DFT results

Within r2SCAN meta-GGA, Fe$_{4}$LiNa$_{3}$O$_{12}$ (R$\bar{3}$, no. 148) is found to have a largest atom-resolved magnetic moment of 2.31 μ_B, a net magnetization of 0.00 T and a min(E$_{non}$-FM) − E$_{FM}$ of -92 meV per magnetic atom. Within r2SCAN meta-GGA, NaTl-type InLi is found to have a DOS at E$_{F}$ of 0.16 per eV per atom. Within r2SCAN meta-GGA, Co$_{9}$CeSi$_{4}$ (I4/mcm, no. 140) is found to have a principal component of the electric field gradient at the silicon site of -1.92 ×10²¹ V/m² and an asymmetry parameter of the electric field gradient at Si of 0.37. V$_{2}$TeSe$_{3}$ (Pm, no. 6) was studied in r2SCAN+rVV10, where its cell volume per atom equals 22 Å^3/atom. a Bi0.5La0.5GaO3/Ca0.5Sr0.5TiO3 heterostructure grown on Bi0.5La0.5GaO3(001) was studied in a dielectric-dependent hybrid + SOC (remark: this method failed a lab check: barrier for electrons), where its conduction band offset E$_{c}$(Ca0.5Sr0.5TiO3) − E$_{c}$(Bi0.5La0.5GaO3) equals -0.885 eV. Within r2SCAN+rVV10, InAsSe (Pnma, no. 62) is found to have an abs(C$_{Q}$) for As of 87.6 MHz, a position of the highest-frequency peak in the arsenic NQR spectrum of 49.0 MHz, a principal component of the electric field gradient at the selenium site of -5.85 ×10²¹ V/m² and an asymmetry parameter of the electric field gradient at Se of 0.07. Within r2SCAN+rVV10 with HSE06 band edges, R-3m CdCl2(0001) on P-3m1 TiS2(0001), fit 2 is found to have a valence band offset E$_{v}$(CdCl$_{2}$) − E$_{v}$(TiS$_{2}$) of -2.66 eV and a conduction band offset E$_{c}$(CdCl$_{2}$) − E$_{c}$(TiS$_{2}$) of 1.58 eV. Within HSE06 + SOC, holes in Ag3PS4 (P-43n) is found to have a maximum PF/τ at room temperature of 22 ×10¹⁰ W/(m K² s), a maximum PF/τ at 600 K of 50 ×10¹⁰ W/(m K² s) and a maximum PF/τ at 900 K of 68 ×10¹⁰ W/(m K² s). Within r2SCAN meta-GGA, Ir$_{2}$GaBa$_{4}$O$_{10}$ (Cmc2$_{1}$, no. 36) is found to have a bulk modulus K of 104 GPa. Ni$_{3}$Si/Si(110) was studied in r2SCAN with HSE06 band edges, where its electron Schottky barrier equals 0.479 eV and its hole Schottky barrier equals 0.640 eV. Within r2SCAN with HSE06 band edges, a vacant lanthanum site in PdZnLa$_{2}$O$_{6}$ (P2$_{1}$/c, no. 14) (in equilibrium with the phases into which the crystal would decompose) is found to have a ΔE$_{f}$(q = -3) with the Fermi energy at the VBM of 8.81 eV. Within r2SCAN meta-GGA, ZrEuS$_{3}$ (Pnma, no. 62) (at 300 K) is found to have a κ$_{L}$ of 2.1 W/(m·K), a lattice thermal conductivity κ$_{l}$ in the absence of isotopic disorder of 2.1 W/(m·K), a lattice thermal conductivity of a polycrystal with 100 nm grains of 1.6 W/(m·K), a lattice heat diffusivity of 1.3 mm²/s, a volumetric heat capacity at constant volume of 1.67 MJ/(m³ K) and a heat-capacity-weighted anharmonic phonon linewidth as a percentage of frequency of 2.8.